Computed values

Calculations on AlZn6Ag5 (space group No. 71) with r²SCAN yield a reflectance (450 nm) of 74 %, a reflectance (550 nm) of 75 %, a reflectance (633 nm) of 76 % and a reflectance (650 nm) of 76 %.